DFT results

[HSE06] a-Al0.5N0.5, Cl at the N position (remark: this method failed its lab check in oxides; a learned potential made the glass; the carrier often lies away from the defect): σ[ε(+2/+1)] over sites, level referenced to the VBM = 0.52 eV, σ[ε(+2/0)] over sites, level referenced to the VBM = 0.46 eV
[r²SCAN] TiAlO3 [R-3, #148]: magnetization M = 0.0 μB/atom
[HSE06 with spin–orbit coupling] Bi2Ge3Se6 [R3m]: intrinsic a-axis thermopower at 900 K = -11 μV/K
[r²SCAN] WMoGe4 [Cmmm, #65], under 3 GPa pressure: softest optical mode frequency at q = 0 (negative if unstable) = 132.4 cm^-1
[r²SCAN] Zn2CoHf [Pmmn, #59]: elastic stiffness C44 = 21.7 GPa, elastic stiffness C55 = 59.9 GPa, elastic stiffness C66 = 70.1 GPa
[r²SCAN] Rh4MgY [F-43m, #216] (remark: metallic, and in good metals electrons carry most of the heat): electronic contribution to the thermal conductivity at 300 K (Wiedemann–Franz law) = 24 W/m·K, ratio of bulk modulus to shear modulus = 2.54, longitudinal wave speed c_L = 5.42 km s⁻¹, shear-wave speed c_s = 2.76 km s⁻¹, average sound velocity = 3.09 km s⁻¹, characteristic Debye temperature Θ = 359 K, minimal lattice thermal conductivity (k_min) = 0.93 W/m·K
[r²SCAN] ThFr2F7 [C2/c, #15]: d_NN(F–F) = 2.24 Å, shortest Th–F distance = 2.25 Å, shortest Fr–F distance = 3.03 Å
[r²SCAN] Sn2LaBa [Cmcm, #63]: cell volume per atom = 36 Å³ per atom
[r2SCAN+D3(BJ)] Sc4Se3SCl4 [Fmm2, #42]: softest optical mode frequency at q = 0 (negative if unstable) = 84.30 cm^-1
[r²SCAN] HfMgO3 [R3c, #161], neutral O vacancy: net magnetic moment of the vacancy supercell relative to the pristine supercell = 0.00 Bohr magnetons
[r²SCAN] NbLi3O4 [P2/c, #13], at T = 300 K: κ_L,a = 3.3 W/m·K, κ_lat (b axis) = 3.1 W/m·K, κ_lat (c axis) = 4.2 W/m·K
[r²SCAN] Ru2NdSi2 [I4/mmm, #139], 99Ru nuclear gamma resonance (NGR) spectrum: ruthenium isomer shift referenced to metallic ruthenium = -0.30 mm/s, eQV_zz(Ru) = 0.46 mm/s, electric field gradient V_zz at Ru = 5.89 ×10²¹ V/m², (V_xx − V_yy)/V_zz at the Ru site = 0.00